First-principles data

Q: What does DFT (r2SCAN) give for RhPd2Sb4 [C2/m]?
A: The absorption of a small sphere in water (400 to 700 nm) is 15 μm²/μm³ and the absorption of a small sphere in water (700 to 1350 nm) is 4.3 μm²/μm³.

Q: What does hybrid DFT (HSE06) give for Li2PdH4 [I4/mmm]?
A: The calculated band gap is 2.38 eV.

Q: What does DFT (r2SCAN) give for monoclinic Y<sub>4</sub>Zn [C2/m]?
A: The electrons per atom (filled shells, Y 4d) is 2.2, the band centre from the Fermi level (filled shells, Y 4d) is -1.16 eV, the electrons per atom (filled shells, Zn 3d) is 9.9 and the band centre from the Fermi level (filled shells, Zn 3d) is -7.24 eV.

Q: What does hybrid DFT (HSE06) give for rhombohedral IrPt<sub>3</sub>Rh<sub>4</sub> [R-3m] (at p = 3 GPa) (remark: without LO-TO splitting)?
A: The highest zone-center phonon frequency is 245 cm-1.

Task: estimate the DFT (r2SCAN) result for rhombohedral LaPd<sub>8</sub>Sr<sub>3</sub> [R3m].
Answer: bulk modulus 95 GPa

Q: What does DFT (r2SCAN) give for hexagonal Co<sub>2</sub>Se<sub>6</sub>Ta<sub>9</sub> [P-62m]?
A: The states at the Fermi level per eV per atom of its element (Co 3d) is 0.69, the states at the Fermi level per eV per atom of its element (Ta 5d) is 0.55 and the states at the Fermi level per eV per atom of its element (Se 4p) is 0.070.

Q: What does DFT (r2SCAN) give for chalcopyrite N<sub>2</sub>NaP?
A: The formation energy is -0.80 eV/atom.

Task: estimate the DFT (r2SCAN) result for Y2CuGa3 [Fmmm].
Answer: colour CIELAB (L*) 72, colour CIELAB (a*) 10, colour CIELAB (b*) 4 and colour CIELAB (C*) 11